We ran r²SCAN on ScPd$_{6}$Pb$_{2}$ [#189] and found that its cell volume V is 159.0 Å³ and its number of formula units Z is 1. We ran vdW-DF3-opt1 on NaLi$_{3}$S$_{4}$ [#21] and found that its cell volume V is 356.8 Å³, its number of formula units Z is 2 and its volume per atom is 22.30 Å³. When YMo$_{2}$Ga$_{4}$ [#139] is calculated with r²SCAN, the cell volume V is 234.8 Å³ and the number of formula units Z is 2. When In$_{4}$P$_{3}$Sb [#25] is calculated with LDA, the cell volume V is 215.4 Å³, the number of formula units Z is 1 and the volume per atom is 26.92 Å³. When ordered Mg$_{0.75}$Zn$_{0.25}$O [#8] is calculated with LDA, the cell volume V is 186.8 Å³, the number of atoms in the cell is 16 and the volume per atom is 11.68 Å³. We ran LDA on K2TeCl4 [I4/mmm] and found that its cell volume V (Z = 2) is 390.4 Å³. We ran r²SCAN on TiV$_{4}$Al [#65] and found that its cell volume V (12 atoms) is 177.6 Å³ and its volume per atom is 14.80 Å³. When Al$_{2}$GeO$_{5}$ [#9] is calculated with r²SCAN, the cell volume V (32 atoms) is 288.6 Å³.